- LaYCS in No. 160, (10-17) face: r2SCAN surface energy 1.00 J/m2
- C12H12CoN10O2 in No. 14: r2SCAN+rVV10 nearest neighbours (O–H) 0.99 Å, nearest neighbours (C–H) 1.08 Å, nearest neighbours (N–N) 1.31 Å, nearest neighbours (C–N) 1.33 Å, nearest neighbours (Co–N) 2.09 Å
- CdIn2GeAs4 in No. 121, Sb_Ge, defect formation energy minimized over growth conditions: r2SCAN+rVV10 with HSE06 band edges formation energy with Fermi level in mid gap 0.43 eV
- Hf3N2 in R-3c, partner: GaN(10-10), face: (0 1 2): r2SCAN+rVV10 with HSE06's edges Schottky barrier for electrons against GaN(10−10) by r2SCAN+rVV10 with HSE06's edges 1.75 eV, Schottky barrier for holes against GaN(10−10) by r2SCAN+rVV10 with HSE06's edges 1.49 eV
- CaYAuSi3 in No. 69: r2SCAN absorption of a small sphere in water (400 to 700 nm) 13 μm²/μm³, absorption of a small sphere in water (700 to 1350 nm) 6.2 μm²/μm³
- Ba2N2Cl in No. 15: PBEsol lowest optical phonon at the zone centre (negative if imaginary) 66.02 cm⁻¹
- TlSbF6 in C2/m: rMGGAC (remark: doubtful) hole mass (harmonic mean over directions) 2.330 m_e
- Ta2FePt in No. 123: r2SCAN Neel temperature 314 K, mean field temperature 433 K, magnon bandwidth 320 meV
- KCu4AsS4 in No. 4, Se_As, defect formation energy minimized over growth conditions: r2SCAN with HSE06 band edges (remark: further charges may be stable) formation energy with Fermi level at valence band top (charge +1) 1.07 eV, formation energy with Fermi level at valence band top (charge 0) 2.14 eV, formation energy with Fermi level at valence band top (charge -1) 2.92 eV, formation energy with Fermi level at valence band top (charge -2) 4.72 eV, formation energy with Fermi level at valence band top (charge -3) 6.51 eV
- Rb2NaAmCl6 in C2/m: r2SCAN+rVV10 sizes of spin moments (with spin-orbit coupling, Am) 5.54 μB
- ordered Sn0.125Ge0.25Si0.625 in No. 111, [001] axis strained uniaxially by +1%: r2SCAN0 calculated smallest direct gap 1.466 eV
- SrCu3O4 in No. 65, Ag_Cu (site 1 of 2), substitution level 1/12: PBEsol density of states within about 0.4 eV of the Fermi level 0.340 states/eV per atom, spin polarisation near the Fermi level 0.84 %, largest spin moment on one atom 0.062 μB
- Rb3IO5 in No. 63, electrons: r2SCAN+SOC highest power factor over relaxation time (300 K) 3.1 ×10¹⁰ W/(m K² s), highest power factor over relaxation time (600 K) 8.2 ×10¹⁰ W/(m K² s), highest power factor over relaxation time (900 K) 14 ×10¹⁰ W/(m K² s)
- amorphous Fe70P18Si7B5: r2SCAN (remark: a learned potential made the glass) density 6.83 g/cm³
- R-3m Ti5Al2C3 (0001)/P6/mmm TiB2 (0001) interface: r2SCAN+rVV10 work of separation 8.62 J/m², shortest distance across 2.41 Å, contact potential -1.39 eV
- InSbSeTe2, neutral Va_Te (next to 3 In) in a sheet, 35-site supercell: PBEsol (remark: doubtful) ionization potential 4.62 eV
- Sc3InAl in Cmcm: r2SCAN density 4.24 g/cm³
- La3Au4Zn4 in Immm: r2SCAN elastic constant (C44) 19.8 GPa, elastic constant (C55) 16.1 GPa, elastic constant (C66) 10.4 GPa
- ZnNiP4O12 in No. 15: r2SCAN+U elastic constant (C46) -3.0 GPa
- Zn2Sc2O5 in No. 160: HSE06 calculated least direct gap 4.26 eV, calculated band gap with spin-orbit coupling 4.24 eV
- Ta2Te4O13 in No. 2: r2SCAN calculated least direct gap 3.49 eV, calculated band gap with spin-orbit coupling 3.35 eV
- Tl2SrMnCl6 in No. 148: r2SCAN+SOC magnetic anisotropy constant -0.026 MJ/m³, magnetic anisotropy energy -0.047 meV per magnetic atom
- LaInO3 in No. 74: r2SCAN electron effective mass 0.46 m_e
- Zn3SeTe2 in No. 9, (010) face, 6.3 Å thick film: r2SCAN calculated smallest direct gap 2.164 eV
- SnSiP3 in Pnma: r2SCAN elastic constant (C44) 34.5 GPa, elastic constant (C55) 24.3 GPa, elastic constant (C66) 34.9 GPa
- MgCdIn2Cl6 in P4mm: r2SCAN+rVV10 shifted to the HSE06 gap refractive index at long wavelengths 1.98, electronic permittivity 3.92, refractive index at 589 nm 2.05, birefringence at long wavelengths 0.002, birefringence at 589 nm 0.002, Abbe number 21
- KIrH2Cl8 in No. 2: r2SCAN+rVV10 formation energy -0.90 eV/atom
- C4H20N4O6P2Zn in No. 14: HSE06 calculated least direct gap 6.16 eV, calculated band gap with spin-orbit coupling 5.79 eV
- TiAu2 in No. 139: Meep, on r2SCAN wire-grid extinction ratio at 365 nm 27.3 dB, wire-grid transmittance at 365 nm 66 %
- sillimanite (Al2SiO5) in Pnma, at 300 K: r2SCAN cubic forces at classical thermal displacements percent of harmonic 12, four phonon percent of heat carrying phonons scattering 8, tunnelling percent of conductivity 4
- Ag3TaTe4 in No. 215, electrons: HSE06+SOC Seebeck coefficient at 300 K (doping 1e+18 per cm³) -626 μV/K, Seebeck coefficient at 300 K (doping 1e+19 per cm³) -428 μV/K, Seebeck coefficient at 300 K (doping 1e+20 per cm³) -234 μV/K, Seebeck coefficient at 300 K (doping 1e+21 per cm³) -67 μV/K
- C10H11NOS in No. 2: r2SCAN+rVV10 electrons per atom (filled shells, N 2p) 3.3, band centre from the valence band top (filled shells, N 2p) -4.72 eV, electrons per atom (filled shells, S 3p) 3.8, band centre from the valence band top (filled shells, S 3p) -3.20 eV